crystal	symmetry	theory	result
ordered YNi2Ge0.5Si1.5	P-4m2	DFT (r2SCAN)	average Bader charge of Y 1.74 e; average Bader charge of Ni -0.73 e; average Bader charge of Ge -0.18 e; average Bader charge of Si -0.12 e
KLiTlI3	P21/m	r2SCAN+rVV10	average Bader charge of K 0.84 e; average Bader charge of Li 0.89 e; average Bader charge of Tl 0.59 e; average Bader charge of I -0.77 e